Calculated properties

According to r2SCAN, Al3CuPt (space group P21/m, #11) (remark: metallic, and in good metals electrons carry most of the heat) has a Pugh's ductility index (B/G) of 2.23, a P-wave velocity VP of 5.29 km/s, a S-wave velocity VS of 2.80 km/s, a mean sound velocity vm of 3.13 km/s, a Debye temperature of 375 K and a minimum lattice thermal conductivity of 0.98 W/m-K.

At the r2SCAN+U level, O8Si2V3 (space group Pc, #7) shows a Pugh's ductility index (B/G) of 1.88, a P-wave velocity VP of 8.64 km/s, a S-wave velocity VS of 4.82 km/s, a mean sound velocity vm of 5.36 km/s, a Debye temperature of 738 K and a minimum lattice thermal conductivity of 2.2 W/m-K.

According to r2SCAN, Y6PtSn2 (space group P-62m) (remark: metallic, and in good metals electrons carry most of the heat) has a Pugh's ductility index (B/G) of 2.29, a P-wave velocity VP of 4.06 km/s, a S-wave velocity VS of 2.13 km/s, a mean sound velocity vm of 2.38 km/s, a Debye temperature of 234 K and a minimum lattice thermal conductivity of 0.50 W/m-K.

At the r2SCAN level, InSn5 (space group P-1) (remark: metallic, and in good metals electrons carry most of the heat) shows a Pugh's ductility index (B/G) of 2.25, a P-wave velocity VP of 3.38 km/s, a S-wave velocity VS of 1.78 km/s, a mean sound velocity vm of 1.99 km/s, a Debye temperature of 197 K and a minimum lattice thermal conductivity of 0.43 W/m-K.

At the r2SCAN level, Al2F2O8P2Sr (space group P212121, #19) shows a Pugh's ductility index (B/G) of 1.69, a P-wave velocity VP of 7.60 km/s, a S-wave velocity VS of 4.37 km/s, a mean sound velocity vm of 4.85 km/s, a Debye temperature of 641 K and a minimum lattice thermal conductivity of 1.8 W/m-K.

At the r2SCAN level, ClLi6O5P (space group F-43m, #216) shows a Pugh's ductility index (B/G) of 2.25, a P-wave velocity VP of 6.80 km/s, a S-wave velocity VS of 3.59 km/s, a mean sound velocity vm of 4.02 km/s, a Debye temperature of 544 K and a minimum lattice thermal conductivity of 1.6 W/m-K.

According to r2SCAN, CaGaRh2Y (space group Imm2, #44) (remark: metallic, and in good metals electrons carry most of the heat) has a Pugh's ductility index (B/G) of 2.64, a P-wave velocity VP of 4.68 km/s, a S-wave velocity VS of 2.35 km/s, a mean sound velocity vm of 2.63 km/s, a Debye temperature of 288 K and a minimum lattice thermal conductivity of 0.71 W/m-K.

At the r2SCAN+rVV10 level, LaPSSr (space group R3m, #160) shows a Pugh's ductility index (B/G) of 1.57, a P-wave velocity VP of 5.16 km/s, a S-wave velocity VS of 3.03 km/s, a mean sound velocity vm of 3.36 km/s, a Debye temperature of 330 K and a minimum lattice thermal conductivity of 0.68 W/m-K.

According to r2SCAN, As2Pd7Zr (space group I4/mmm, #139) (remark: metallic, and in good metals electrons carry most of the heat) has a Pugh's ductility index (B/G) of 3.67, a P-wave velocity VP of 4.69 km/s, a S-wave velocity VS of 2.10 km/s, a mean sound velocity vm of 2.36 km/s, a Debye temperature of 277 K and a minimum lattice thermal conductivity of 0.76 W/m-K.

According to r2SCAN, InZn5 (space group C2/m, #12) (remark: metallic, and in good metals electrons carry most of the heat) has a Pugh's ductility index (B/G) of 3.21, a P-wave velocity VP of 3.23 km/s, a S-wave velocity VS of 1.51 km/s, a mean sound velocity vm of 1.71 km/s, a Debye temperature of 197 K and a minimum lattice thermal conductivity of 0.52 W/m-K.

According to r2SCAN+rVV10, Ba5In4Te4Se7 (space group Imm2) has a Pugh's ductility index (B/G) of 2.34, a P-wave velocity VP of 3.11 km/s, a S-wave velocity VS of 1.63 km/s, a mean sound velocity vm of 1.82 km/s, a Debye temperature of 167 K and a minimum lattice thermal conductivity of 0.34 W/m-K.

At the r2SCAN level, AlLaNi2 (space group P63/mmc, #194) (remark: metallic, and in good metals electrons carry most of the heat) shows a Pugh's ductility index (B/G) of 2.50, a P-wave velocity VP of 4.58 km/s, a S-wave velocity VS of 2.34 km/s, a mean sound velocity vm of 2.62 km/s, a Debye temperature of 295 K and a minimum lattice thermal conductivity of 0.74 W/m-K.

At the r2SCAN level, ThP2O7 (space group Pa-3) shows a Pugh's ductility index (B/G) of 3.78, a P-wave velocity VP of 6.43 km/s, a S-wave velocity VS of 2.85 km/s, a mean sound velocity vm of 3.21 km/s, a Debye temperature of 364 K and a minimum lattice thermal conductivity of 0.98 W/m-K.

According to r2SCAN, Bi4Hf3Ni3 (space group I-43d, #220) has a Pugh's ductility index (B/G) of 2.08, a P-wave velocity VP of 3.87 km/s, a S-wave velocity VS of 2.10 km/s, a mean sound velocity vm of 2.34 km/s, a Debye temperature of 257 K and a minimum lattice thermal conductivity of 0.61 W/m-K.

According to r2SCAN+U+rVV10, α-CoC2O4·2H2O has a Pugh's ductility index (B/G) of 2.00, a P-wave velocity VP of 4.73 km/s, a S-wave velocity VS of 2.59 km/s, a mean sound velocity vm of 2.89 km/s, a Debye temperature of 414 K and a minimum lattice thermal conductivity of 1.3 W/m-K.

At the r2SCAN level, ScMgZn10 (space group Pmmm) (remark: metallic, and in good metals electrons carry most of the heat) shows a Pugh's ductility index (B/G) of 1.77, a P-wave velocity VP of 4.91 km/s, a S-wave velocity VS of 2.78 km/s, a mean sound velocity vm of 3.10 km/s, a Debye temperature of 368 K and a minimum lattice thermal conductivity of 0.93 W/m-K.